At the r2SCAN+rVV10 level, a Cd3Se4Zn(331) slab in P-43m, No. 215 shows a surface energy of 0.61 J/m2.
At the r²SCAN level, the (102) surface of ZrTiCo in Pnma (no spin) shows a surface energy of 2.12 J/m2.
According to r²SCAN, a Ba3Sn2(101) slab in P43212, No. 96 has a surface energy of 0.57 J/m2.
At the HSEsol level, a CoGe2Zr3(100) slab in Pnma, No. 62 (10.6 Å thick film) (remark: doubtful: it includes the strain energy of another functional's geometry) shows a surface energy of 1.91 J/m2.